DFT results

* Hf₄MnNiP₂ (space group Pm, #6): r2SCAN Vzz at the Mn nucleus 4.41 ×10²¹ V/m², asymmetry parameter of the electric field gradient at Mn 0.31, magnitude of the Mn quadrupole coupling constant 35.2 MHz, highest Mn NQR frequency 10.4 MHz, Vzz at the Ni nucleus 2.93 ×10²¹ V/m², asymmetry parameter of the electric field gradient at Ni 0.84
* CuSc₅S₈ (space group F4̄3m, #216): r2SCAN nearest-neighbour Cu–S distance 2.35 Å, nearest-neighbour Sc–S distance 2.44 Å
* Na₄LiIO₆ (space group C2/m, #12): r2SCAN theoretical direct gap Eg,dir with spin-orbit coupling included 3.26 eV
* Bi₂MgPtO₆ (space group P2₁/c, #14): r2SCAN square root of the a-axis mean-square displacement of Pt at 298 K 0.052 Å, √⟨u_b²⟩ of Pt at 298 K 0.057 Å, Pt c-axis RMS displacement at 298 K 0.055 Å, square root of the a-axis mean-square displacement of O at 298 K 0.080 Å, √⟨u_b²⟩ of O at 298 K 0.082 Å, O c-axis RMS displacement at 298 K 0.083 Å
* Zr₃In(101̄0) surface (space group P6₃/mmc, #194): r2SCAN WF 3.9 eV
* Ti₅Pd₆Sn (space group Immm, #71): r2SCAN magnetization 0.31 T, spin polarization at EF 13 %
* double perovskite La₂MnCrO₆: r²SCAN+U average volume per atom 12 Å3/atom
* In₂AlAsSb₂ (space group F222, #22), +2% [001] uniaxial strain: MACE-MPA-0 (machine-learned potential) average volume per atom 25 Å3/atom